DFT results

compound  symmetry  functional  plasma energy [eV]  rms Fermi velocity ⟨v_F²⟩^(1/2) [×10⁵ m/s]  ρλ [×10⁻¹⁶ Ω m²]  ω_p,min [eV]  highest plasma frequency ω_p in any direction [eV]  figure of merit ρλ along the optimal transport axis [×10⁻¹⁶ Ω m²]
ZrNbW₆  P4/mmm  DFT (r2SCAN)  7.04  8.17  8.62  6.99  7.14  8.35